| formula | symmetry | method | remark | result |
|---|---|---|---|---|
| Zr2CoNi | Fm-3m | r2SCAN | - | volume of the conventional unit cell (16 atoms) 263.0 Å³ |
| orthorhombic Zr$_3$NbO$_8$ | Pmmm | PBEsol | - | volume of the unit cell (12 atoms) 127.9 Å³ |
| monoclinic CaSb$_2$O$_4$ | C2/m | r²SCAN+rVV10 | - | volume of the conventional unit cell 459.2 Å³; number of formula units Z 4 |
| Au3Al | I4/mcm | EAM (force field) | doubtful: it relaxed to a cell whose proportions differ from the given one's by over 8% | unit cell volume 271.4 Å³; number of formula units Z 4 |
| Ba4PdCuZn2 | P-6m2 | PET-OMat-S (machine-learned potential) | - | conventional cell volume 310.6 Å³; number of formula units Z 1 |
| Be2Zn3SSe4 | I-4m2 | HSE06 | - | conventional cell volume (20 atoms) 399.3 Å³ |
| orthorhombic SrCaMoO$_5$ | Pna2$_1$ | r2SCAN | - | unit cell volume 416.0 Å³; number of atoms in the cell 32; volume per atom 13.00 Å³ |
| tetragonal ordered BaZr$_{0.5}$Hf$_{0.5}$O$_3$ | P4/mmm | MACE-MPA-0 (machine-learned potential) | - | cell volume V 151.5 Å³; number of atoms in the cell 10 |
| Pt2Sn3 | R-3c | PBEsol | - | unit-cell volume (hexagonal axes) 677.3 Å³; number of atoms in the cell 30 |
| cubic Sr$_2$MgReO$_6$ | Fm$\bar{3}$m | MACE-MPA-0 (machine-learned potential) | - | volume of the unit cell 510.6 Å³; number of atoms in the cell 40 |
| rhombohedral ordered Lu$_2$Si$_{0.5}$Ge$_{1.5}$O$_7$ | R$\bar{3}$m | SevenNet-0 (machine-learned potential) | - | unit cell volume (hexagonal axes, 66 atoms) 706.3 Å³ |
| tetragonal Ru$_3$Si | P4/mmm | r2SCAN | - | unit cell volume (4 atoms) 51.96 Å³ |
| hexagonal CsTaI$_3$ | P6$_3$/mmc | PBEsol | - | cell volume V (Z = 2) 366.6 Å³ |
| hexagonal HgPbSSe | P6$_3$mc | HSE06 | - | cell volume V 258.8 Å³; number of formula units Z 2 |
| trigonal YCuTe$_2$ | P$\bar{3}$m1 | HSE06 | - | unit cell volume 105.2 Å³; number of atoms in the cell 4 |
| CaNb2N2 | R-3m | r2SCAN | - | volume of the conventional unit cell (hexagonal axes) 204.6 Å³; number of formula units Z 3 |
| Hg4MgSe4Te | Imm2 | r2SCAN | - | volume of the unit cell (20 atoms) 603.4 Å³; volume per atom 30.17 Å³ |
| trigonal PtAg$_2$CuAl$_4$ | P3m1 | r²SCAN-L | - | volume of the unit cell 128.4 Å³; number of atoms in the cell 8 |
| SrSnTi2O6 | Amm2 | revPBE | - | unit-cell volume 261.2 Å³; number of atoms in the cell 20; volume per atom 13.06 Å³ |
| K2NaSbS3 | Cc | PBE | - | unit-cell volume (28 atoms) 811.7 Å³ |
| tetragonal IrInGe | P4/nmm | r2SCAN | - | unit-cell volume 114.8 Å³; number of formula units Z 2; volume per atom 19.14 Å³ |
| Ta$_6$Co$_7$ μ phase | - | r2SCAN | - | unit cell volume (hexagonal axes) 525.3 Å³; number of formula units Z 3 |
| monoclinic InGa$_3$N$_4$ | Pm | LDA | - | unit cell volume 97.35 Å³; number of formula units Z 1 |
| rhombohedral K$_3$Au$_3$Bi$_2$ | R$\bar{3}$m | r²SCAN+rVV10 | - | cell volume V (hexagonal axes) 720.7 Å³; number of atoms in the cell 24; volume per atom 30.03 Å³ |
| tetragonal MnPt$_3$ | P4/mmm | PET-OMat-S (machine-learned potential) | not the ground state | unit-cell volume 60.36 Å³; number of formula units Z 1 |
| orthorhombic ordered GaAs$_{0.4}$Sb$_{0.6}$ | Imm2 | r2SCAN | - | cell volume 525.9 Å³; number of atoms in the cell 20 |
| Ag2Cu2Pd | Amm2 | PBEsol | - | unit-cell volume (20 atoms) 282.7 Å³; volume per atom 14.14 Å³ |
| tetragonal dihafnium nitride (Hf$_2$N) | P4$_2$/mnm | PBE | - | cell volume (6 atoms) 92.91 Å³; volume per atom 15.49 Å³ |
| tetragonal TiTaNb$_2$ | P4/mmm | r2SCAN | - | conventional cell volume 71.16 Å³; number of formula units Z 1 |
| wurtzite InP | P63mc | PET-MAD-S 1.6 (machine-learned potential) | - | unit cell volume 102.9 Å³; number of atoms in the cell 4 |
| cementite-type Pd$_3$Si | - | r2SCAN | - | conventional cell volume 233.6 Å³; number of formula units Z 4; volume per atom 14.60 Å³ |
| orthorhombic TbSnGe | Cmcm | r2SCAN | - | volume of the unit cell 286.6 Å³; number of atoms in the cell 12 |